Simulation summary

ordered Hf₀.₅Zr₀.₅O₂ (Pc), La dopant on a Zr site next to a Ta dopant on a Hf site, an ordered alloy / PBE0 / binding energy (positive if they attract) (La_Zr(0) + Ta_Hf(+1) → La_Zr–Ta_Hf(+1)) 0.17 eV / binding energy (positive if they attract) (La_Zr(-1) + Ta_Hf(+1) → La_Zr–Ta_Hf(0)) 0.32 eV / binding energy (positive if they attract) (La_Zr(-1) + Ta_Hf(0) → La_Zr–Ta_Hf(-1)) 0.18 eV
silicon (Si), Zn on a lattice site next to the vacancy / r2SCAN / binding energy (positive if they attract) (Zn_Si(0) + v_Si(0) → Zn_Si–v_Si(0)) 2.18 eV / binding energy (positive if they attract) (Zn_Si(-1) + v_Si(0) → Zn_Si–v_Si(-1)) 1.85 eV / binding energy (positive if they attract) (Zn_Si(-2) + v_Si(0) → Zn_Si–v_Si(-2)) 1.54 eV
m-zirconium dioxide, Ca dopant on a Zr site next to a Mg dopant on a Zr site / PBE0 (remark: the host may rearrange around Ca_Zr–Mg_Zr(-1)) / binding energy (positive if they attract) (Ca_Zr(-1) + Mg_Zr(0) → Ca_Zr–Mg_Zr(-1)) 1.24 eV
α-aluminum oxide, Si dopant on an Al site next to the O self-interstitial / HSE06 / binding energy (positive if they attract) (Si_Al(+1) + O_i(+1) → Si_Al–O_i(+2)) -0.18 eV / binding energy (positive if they attract) (Si_Al(+1) + O_i(0) → Si_Al–O_i(+1)) 0.30 eV / binding energy (positive if they attract) (Si_Al(+1) + O_i(-2) → Si_Al–O_i(-1)) 0.97 eV / binding energy (positive if they attract) (Si_Al(-1) + O_i(-2) → Si_Al–O_i(-3)) 0.37 eV